First-principles data

Crystal & Symmetry & Functional & Result \\
\hline
Sn2ZrTiO6 & Amm2, no. 38 & r2SCAN & cell volume V 275.5 Å³; number of formula units Z 2; volume per atom 13.77 Å³ \\
ZrNF & P4/nmm & PBEsol & cell volume V 71.20 Å³; number of formula units Z 2 \\
ZrNb3N4 & Pm-3m, no. 221 & PBEsol & cell volume V (Z = 1) 86.48 Å³ \\
CuAgB2Se4 & P-1, no. 2 & PET-OMat-S (machine-learned potential) & cell volume V 163.2 Å³; number of atoms in the cell 8; volume per atom 20.40 Å³ \\
ZnSnBi2 & R3m, no. 160 & HSE06 & cell volume V (hexagonal axes) 415.3 Å³; number of atoms in the cell 12 \\
Mg2HgSn2S5 & I4/mmm, no. 139 & PBE & cell volume V 434.9 Å³; number of formula units Z 2 \\
thorium monoselenide (ThSe) & P4/nmm, no. 129 & r2SCAN+rVV10 & cell volume V 104.1 Å³; number of atoms in the cell 4 \\
AgAu2 & I4/mcm, no. 140 & PBEsol & cell volume V (Z = 4) 214.7 Å³ \\
YbBi2 & Cmcm, no. 63 & r2SCAN & cell volume V 359.5 Å³; number of formula units Z 4; volume per atom 29.96 Å³ \\
hcp aluminum & P6_3/mmc, no. 194 & PET-OMat-S (machine-learned potential) & cell volume V 33.03 Å³; number of atoms in the cell 2; volume per atom 16.51 Å³ \\
ScNi & Pm-3m, no. 221 & PET-OMat-S (machine-learned potential) & cell volume V (2 atoms) 31.69 Å³ \\
La3YO6 & Cm, no. 8 & PBEsol & cell volume V (20 atoms) 305.5 Å³; volume per atom 15.28 Å³ \\
cubic sodium molybdate & - & PBE & cell volume V (56 atoms) 786.4 Å³ \\
FePtSe4 & P21/c & PET-OMat-S (machine-learned potential) & cell volume V 218.1 Å³; number of formula units Z 2 \\
CuMnCl4 & I-4m2, no. 119 & r2SCAN+U & cell volume V 267.7 Å³; number of formula units Z 2 \\
SrIrNiB2 & I-4m2, no. 119 & HSE06 & cell volume V 148.5 Å³; number of atoms in the cell 10; volume per atom 14.85 Å³ \\
Ga3Al3P4As2 & Pmm2, no. 25 & SevenNet-l3i5 (machine-learned potential) & cell volume V 260.0 Å³; number of formula units Z 1 \\
SrCu2Sb2 & P4/nmm, no. 129 & PBEsol & cell volume V 217.4 Å³; number of atoms in the cell 10 \\
B1 potassium iodide & - & SCAN & cell volume V 350.9 Å³; number of formula units Z 4; volume per atom 43.86 Å³ \\
PbGeAs2 & R3m, no. 160 & rev-vdW-DF2 & cell volume V (hexagonal axes, 12 atoms) 369.2 Å³; volume per atom 30.77 Å³ \\
LaYMo2N6 & P4_2/mnm, no. 136 & r2SCAN & cell volume V 244.2 Å³; number of atoms in the cell 20 \\
NdAuGa3 & I4mm, no. 107 & PBEsol & cell volume V 195.1 Å³; number of atoms in the cell 10 \\
In3GaPAs3 & Pmm2, no. 25 & PBEsol & cell volume V 208.7 Å³; number of atoms in the cell 8 \\
La4CuAl3O12 & P2_1/c, no. 14 & r2SCAN & cell volume V 442.4 Å³; number of formula units Z 2 \\